r2SCAN+U gives TiNbO4 (I41md) a formation energy of -3.11 eV per atom.